Calculated properties

According to r2SCAN, the (110) face of RhBi4 [P4/nbm] (13.3 Å film) has an average nearest-neighbour interatomic distance of 2.790 Å, a film thickness measured between the outermost atomic centers of 12.22 Å and a closest atom–atom distance of 2.740 Å.
At the r2SCAN+D3(BJ) level, a sheet of Hf3SnS8 [P2/m] (2 layers) shows an average nearest-neighbour interatomic distance of 2.534 Å, a separation of the outermost nuclei along the surface normal of 8.980 Å and a mean interlayer distance of 5.930 Å.